DFT results

When rhombohedral SrTi$_2$B$_2$O$_7$ (R32, No. 155) is calculated with SevenNet-0 (machine-learned potential), the cell volume V (hexagonal axes) is 582.2 Å³, the number of formula units Z is 3 and the volume per atom is 16.17 Å³.